1. NaFeF3 (Pnma): r²SCAN+U theoretical lowest direct bandgap 3.02 eV